Computed values

Formula  Space group  Theory  Remark  Total magnetic moment [μB per formula unit]
Co10NiPd  P3m1, No. 156  GGA-PBE  another spin order may be lower  17.51
Ni7CuN2  P4/mmm, No. 123  GGA-PBEsol  another spin order may be lower  2.00
Sc3Al  P6_3/mmc, No. 194  r²SCAN  -  1.6
Li2AuN3  R-3m, No. 166  r²SCAN  -  0.00
Na4WO5  P-1, No. 2  r²SCAN+rVV10  -  0.00
WPt2Co  Ama2, No. 40  HISS  another spin order may be lower  2.07
ErMoAl4Ge2  R-3m, No. 166  r²SCAN  4f moments left out  0.00
Rh6Be2Al5  R-3m, No. 166  r²SCAN  -  0.00
LaIrSb  Pnma, No. 62  r²SCAN  -  0.00
NaFeCuAsTe  P3m1  r²SCAN  -  0.00
BNO4  Pbcm, No. 57  r²SCAN+rVV10  -  0.00
Li2MnSnSe4  I-4  PBEsol+U+SOC  -  0.00
Ir5Co4  I4/mmm, No. 139  GGA-PBEsol  not the ground state  5.35
Mn2Fe2Se5  I-4  r²SCAN  -  0.00
CdIn2SnN4  Pc  r²SCAN+rVV10  -  0.00
ScMnPt2  P4/mmm, No. 123  r²SCAN  other calculations of this phase find no net moment  3.96
MgNiPd14  Amm2, No. 38  r²SCAN  -  5.27
Rb2VCl5  Fmm2  r²SCAN+U+rVV10  -  0.00
tetragonal PbO  -  r²SCAN+rVV10  -  0.00
hexagonal Mn5Si3  -  AM05  -  11.17
NaNbO3  I4/mcm, No. 140  r²SCAN  -  0.00
Li2Zr3N4  P6_3/mmc, No. 194  r²SCAN  -  0.00
InAl(OH)2F4  Imma, No. 74  HSE  -  0.00
MnGaAl  Amm2, No. 38  r²SCAN  -  0.00